Within r²SCAN, LaTa2O6 (C2/m) is found to have a net magnetic moment of 0.00 μB per formula unit.